Formula & Symmetry & System & Method & Defect formation energy at the valence band maximum (q = 0) [eV] & Defect formation energy at the valence band maximum (q = -1) [eV] \\
\hline
ClInS4Sb2 & C2/m, no. 12 & magnesium substituting for indium, in the growth limit that most favours this defect & r2SCAN+rVV10 with HSE06 band edges & 1.72 & 1.73 \\